Formula & Symmetry & Method & Remark & Result \\
\hline
La$_4$Cd$_2$As$_5$ & P-3m1, #164 & r²SCAN & - & conventional cell volume 303.8 Å³; number of atoms in the cell 11; volume per atom 27.62 Å³ \\
AuHgGa2 & Cmcm & GGA-PBEsol & - & conventional cell volume (16 atoms) 305.9 Å³ \\
MnPdF$_4$ & I4$_1$md, #109 & r²SCAN+U & - & conventional cell volume (24 atoms) 326.4 Å³; volume per atom 13.60 Å³ \\
Nb$_5$Ga$_3$B & P6$_3$/mcm, #193 & r²SCAN & - & conventional cell volume 279.9 Å³; number of atoms in the cell 18; volume per atom 15.55 Å³ \\
MnRu2 & Cmcm & r²SCAN & - & conventional cell volume 161.3 Å³; number of atoms in the cell 12 \\
(HCl)(AsCl4)(Cl2)Cl & P-1 & r²SCAN+rVV10 & - & conventional cell volume 528.4 Å³; number of atoms in the cell 20; volume per atom 26.42 Å³ \\
Mg2BN2Br & C2/m & r²SCAN & - & conventional cell volume 208.4 Å³; number of atoms in the cell 12; volume per atom 17.37 Å³ \\
hexagonal niobium diboride & - & GGA-PBE & - & conventional cell volume 27.82 Å³; number of formula units Z 1 \\
Sn$_3$SiGe$_8$ & P31m, #157 & GGA-PBEsol & - & conventional cell volume (Z = 1) 304.0 Å³ \\
BaCuSn2 & Cmcm & GGA-PBEsol & - & conventional cell volume (16 atoms) 421.1 Å³ \\
Au$_2$GaSn$_2$ & Cmc2$_1$, #36 & SevenNet-l3i5 (machine-learned potential) & - & conventional cell volume (20 atoms) 503.9 Å³ \\
Bi$_2$Sn$_2$O$_7$ (bismuth pyrostannate) & C2/m, #12 & r²SCAN & - & conventional cell volume 381.7 Å³; number of formula units Z 2 \\
Nb$_2$MoO$_6$ & P-42$_1$m, #113 & r²SCAN & - & conventional cell volume (Z = 2) 210.2 Å³ \\
NdMnO$_3$ (neodymium manganite) & Pm-3m, #221 & GGA-PBEsol & not the ground state & conventional cell volume (5 atoms) 54.73 Å³ \\
rhombohedral perovskite lanthanum gallium oxide & - & PBE+D3 & - & conventional cell volume (hexagonal axes, 30 atoms) 362.8 Å³ \\
AgCdAlTe$_3$ & I-42d, #122 & r²SCAN+rVV10 & - & conventional cell volume (Z = 8) 1518 Å³ \\